DFT results

[r²SCAN+rVV10] SrLa2Se4 (#227), at 300 K: frequency below which heat is carried in 100 nm grains (50%) = 37 cm-1, frequency below which heat is carried in 100 nm grains (90%) = 123 cm-1
[r²SCAN+rVV10] BaLaCuTe3 (Pnma), at 300 K: frequency below which heat is carried in 100 nm grains (50%) = 38 cm-1, frequency below which heat is carried in 100 nm grains (90%) = 95 cm-1
[r²SCAN+U] InCrF4 (#15), at 300 K: frequency below which heat is carried in 100 nm grains (50%) = 254 cm-1, frequency below which heat is carried in 100 nm grains (90%) = 412 cm-1
[r2SCAN meta-GGA] LaAs2P (#6), at 600 K: frequency below which heat is carried in 100 nm grains (50%) = 68 cm-1, frequency below which heat is carried in 100 nm grains (90%) = 132 cm-1
[r²SCAN+U] Mn5O8 (#12), at 600 K: frequency below which heat is carried in 100 nm grains (50%) = 101 cm-1, frequency below which heat is carried in 100 nm grains (90%) = 344 cm-1
[r²SCAN+U] Na14Mn2O9 (P-3), at 300 K: frequency below which heat is carried in 100 nm grains (50%) = 68 cm-1, frequency below which heat is carried in 100 nm grains (90%) = 176 cm-1
[r2SCAN meta-GGA] RbY3F10 (#225), at 300 K: frequency below which heat is carried in 100 nm grains (50%) = 56 cm-1, frequency below which heat is carried in 100 nm grains (90%) = 208 cm-1
[r2SCAN meta-GGA] RbSnIO6 (#182), at 300 K: frequency below which heat is carried in 100 nm grains (50%) = 77 cm-1, frequency below which heat is carried in 100 nm grains (90%) = 234 cm-1
[r²SCAN+rVV10] Ba2Hf3S8 (#12), at 600 K: frequency below which heat is carried in 100 nm grains (50%) = 37 cm-1, frequency below which heat is carried in 100 nm grains (90%) = 113 cm-1
[r2SCAN meta-GGA] Ag3CuF8 (#166), at 300 K: frequency below which heat is carried in 100 nm grains (50%) = 62 cm-1, frequency below which heat is carried in 100 nm grains (90%) = 240 cm-1
[r²SCAN+rVV10] Tl2PdCl6 (Fm-3m), at 300 K: frequency below which heat is carried in 100 nm grains (50%) = 27 cm-1, frequency below which heat is carried in 100 nm grains (90%) = 162 cm-1
[r²SCAN+U] Zn2CrV3O8 (R-3), at 300 K: frequency below which heat is carried in 100 nm grains (50%) = 106 cm-1, frequency below which heat is carried in 100 nm grains (90%) = 249 cm-1
[r2SCAN meta-GGA] aluminum vanadate (#63), at 600 K: frequency below which heat is carried in 100 nm grains (50%) = 143 cm-1, frequency below which heat is carried in 100 nm grains (90%) = 354 cm-1
[r2SCAN meta-GGA] CrTeS (#216), at 600 K: frequency below which heat is carried in 100 nm grains (50%) = 29 cm-1, frequency below which heat is carried in 100 nm grains (90%) = 83 cm-1
[r2SCAN meta-GGA] ytterbium phosphate (#88), at 600 K: frequency below which heat is carried in 100 nm grains (50%) = 83 cm-1, frequency below which heat is carried in 100 nm grains (90%) = 459 cm-1
[r2SCAN meta-GGA] Ca2MnAs2 (#72), at 600 K: frequency below which heat is carried in 100 nm grains (50%) = 56 cm-1, frequency below which heat is carried in 100 nm grains (90%) = 151 cm-1